Within r2SCAN+rVV10, Sr2Au2SbAs in P-6m2, #187 is found to have a mean interband ε2 from 800 to 2500 nm of 7.1. Within r2SCAN, the Pu-Ru compound Pu5Ru3 in I4/mcm, #140 is found to have a mean interband ε2 from 800 to 2500 nm of 56. Within r2SCAN, the Ag-Zn-Sn compound Ag2Zn2Sn in P4/mbm, #127 is found to have a mean interband ε2 from 800 to 2500 nm of 56. the Fe-Pd compound FePd2 in I4/mmm, #139 was studied in r2SCAN, where its mean interband ε2 from 800 to 2500 nm equals 33. zirconium rhodium phosphide (ZrRhP) in P21/m, #11 was studied in r2SCAN, where its mean interband ε2 from 800 to 2500 nm equals 21. Mn4Co3Pt in Pmmm was studied in r2SCAN, where its mean interband ε2 from 800 to 2500 nm equals 22. Ti2Zn5Al in Pbam was studied in r2SCAN, where its mean interband ε2 from 800 to 2500 nm equals 26. Within r2SCAN, ordered YSn0.5Si0.5 in Amm2, #38 is found to have a mean interband ε2 from 800 to 2500 nm of 18. Zr3RhPt2Zn3 in P-62m was studied in r2SCAN, where its mean interband ε2 from 800 to 2500 nm equals 41. the Sr-Mg-In compound SrMg2In2 in I4/mmm, #139 was studied in r2SCAN, where its mean interband ε2 from 800 to 2500 nm equals 16. the Ta-W-Mn compound Ta5WMn4 in P4/mmm, #123 was studied in r2SCAN, where its mean interband ε2 from 800 to 2500 nm equals 26. neodymium palladium phosphide (NdPdP) in P63/mmc, #194 was studied in r2SCAN, where its mean interband ε2 from 800 to 2500 nm equals 8.4. calcium nickel antimonide (CaNi2Sb2) in I4/mmm, #139 was studied in r2SCAN, where its mean interband ε2 from 800 to 2500 nm equals 15. Within r2SCAN, Sr10Al4Si6O in Immm, #71 is found to have a mean interband ε2 from 800 to 2500 nm of 8.9. Within r2SCAN, platinum monosilicide in Cmcm, #63 is found to have a mean interband ε2 from 800 to 2500 nm of 21. Within r2SCAN, the Fe-Ir compound FeIr2 in I4/mmm, #139 is found to have a mean interband ε2 from 800 to 2500 nm of 88. Within r2SCAN, the Zr-Rh compound ZrRh in Cmcm, #63 is found to have a mean interband ε2 from 800 to 2500 nm of 36. Within r2SCAN, Nb2PtGa in Pmmm is found to have a mean interband ε2 from 800 to 2500 nm of 34. the Nb-Ni-Pd compound NbNiPd2 in Pmmn, #59 was studied in r2SCAN, where its mean interband ε2 from 800 to 2500 nm equals 31. Within r2SCAN, lanthanum palladium silicide (La2Pd6Si) in R-3m, #166 is found to have a mean interband ε2 from 800 to 2500 nm of 25. LaCo in R-3m was studied in r2SCAN+rVV10, where its mean interband ε2 from 800 to 2500 nm equals 28. Within r2SCAN, CrB-type manganese monoboride is found to have a mean interband ε2 from 800 to 2500 nm of 34. the Ta-V-Fe compound Ta3VFe2 in P4/mmm, #123 was studied in r2SCAN, where its mean interband ε2 from 800 to 2500 nm equals 49.